r²SCAN+rVV10 gives ferroelectric orthorhombic HfO2(110) on a GaAsO4(01-12) substrate a work of separation of 1.59 J/m², a shortest distance across of 1.76 Å and an interface dipole of -1.66 eV.

r²SCAN+rVV10 gives rock-salt NbN(100) on a ThSe(100) substrate a work of separation of 1.40 J/m², a shortest distance across of 2.56 Å and a contact potential of 0.53 eV.

r²SCAN+rVV10 predicts that Fm-3m HfC(100) on P-1 Fe3Al2Si3(001) (remark: this method failed a lab check: work of separation) has a work of separation of 2.88 J/m².

r²SCAN+rVV10 gives MgF2(110) on an In4Sn3O12(01-1) substrate a work of separation of 0.964 J/m², a shortest distance across of 2.03 Å and an interface dipole of 0.403 eV.